Task: estimate the DFT (r2SCAN) result for Co13 Ge3 in Pm-3m.
Answer: density 9.04 g/cm³, cohesive energy 4.57 eV/atom and states at Fermi level 0.68 per eV per atom

Q: What does r²SCAN+U give for Co3Cr2F15 in Pnma?
A: The calculated least direct gap is 1.11 eV.

Task: estimate the r²SCAN+rVV10 result for Cu1 Hf1 Se3 Tl1 in Cmcm.
Answer: lowest optical vibration 32 cm⁻¹, highest vibration at Γ, with the longitudinal shift 223 cm⁻¹ and frequency of Tl in step with its own copies 45 cm⁻¹

Task: estimate the hybrid DFT (HSE06) result for Bi2 Sn1 Te4 in R-3m.
Answer: calculated band gap 0.83 eV

Task: estimate the DFT (r2SCAN) result for K2NiH6 in P-3m1.
Answer: density 1.99 g/cm³ and cohesive energy 2.49 eV/atom

Q: What does DFT (r2SCAN) give for wurtzite-derived ZnSiN2?
A: The density is 4.91 g/cm³, the energy above competing phases is -206 meV/atom and the cohesive energy is 4.90 eV/atom.

Task: estimate the WC result for K1 S2 Y1 in R-3m.
Answer: calculated smallest direct gap 2.847 eV

Task: estimate the DFT (r2SCAN) result for Co2 Mn1 N1 Pd1 in P4_2/mmc.
Answer: density 8.53 g/cm³, energy above competing phases 53 meV/atom, cohesive energy 4.52 eV/atom and states at Fermi level 0.33 per eV per atom

Task: estimate the DFT (r2SCAN) result for Ag1 Cl6 Cs2 P1 in Fm-3m.
Answer: calculated band gap 1.12 eV

Q: What does DFT (r2SCAN) give for Hf1 O6 Ta1 Y1 in Pc?
A: The calculated least direct gap is 4.41 eV.

Q: What does DFT (r2SCAN) give for fcc Ir in Fm-3m?
A: The phonon-limited resistivity at 300 K is 4.7 μΩ cm.
Measurements on it find a resistivity of 5.26 μΩ cm (298 K).

Q: What does r²SCAN+rVV10 give for Eu2WO2N2 in I4/mmm?
A: The formation energy is -2.12 eV per atom.